Computed values

Boltzmann equation in PET-MAD, on a structure that the potential relaxed and DFT didn't gives tetragonal NaCu2VO4 (sodium copper vanadium oxide) (I-42m) (temperature: 300) a phonon ⟨Γ/ω⟩ at room temperature (MLIP, BTE) of 14.23 %.